Simulation summary

C₆Cs₂N₆RuZn (Fm-3m, cubic) by r²SCAN => strongest infrared line 2134 cm-1, strongest infrared line's intensity 4381 km/mol, total infrared intensity 5739 km/mol, highest polar longitudinal frequency 2154 cm-1
CaCl₄K₂ (C2/m, monoclinic) by HSE (remark: doubtful) => hole mass (harmonic mean over directions) 1.975 m_e